GGA-PBEsol run on AuPdSn2 (space group #156) finished: cell volume = 251.5 Å³, number of atoms in the cell = 12
GFN1-xTB (tight binding) run on TaW3S4Se4 (space group #156) finished: cell volume (12 atoms) = 213.3 Å³
SevenNet-l3i5 (machine-learned potential) run on ScBN2 (space group #12) finished: cell volume (16 atoms) = 153.2 Å³, volume per atom = 9.577 Å³
GGA-PBEsol run on lanthanum orthotellurate (space group #19) finished: cell volume = 537.1 Å³, number of formula units Z = 4, volume per atom = 14.92 Å³
GGA-PBEsol run on sodium fluoride (space group #194) finished: cell volume (Z = 2) = 60.86 Å³
GGA-PBE run on LiScS2 (space group R-3m) finished: cell volume (hexagonal axes) = 216.0 Å³, number of atoms in the cell = 12
r2SCAN+U run on Bi6PuO12 (space group #2) finished: cell volume (19 atoms) = 307.6 Å³
r2SCAN-L run on V3Mo (space group Fm-3m) finished: cell volume (16 atoms) = 223.0 Å³
r2SCAN+SOC run on Au4CuSn3 (space group #25) finished: cell volume = 169.7 Å³, number of formula units Z = 1
rev-vdW-DF2 run on Ti5InAl4 (space group #123) finished: cell volume = 166.9 Å³, number of formula units Z = 1
r²SCAN run on ZnCPN (space group #43) finished: cell volume (Z = 16) = 1151 Å³
r²SCAN run on Y2Pt3Ge3 (space group #229) finished: cell volume (32 atoms) = 633.0 Å³, volume per atom = 19.78 Å³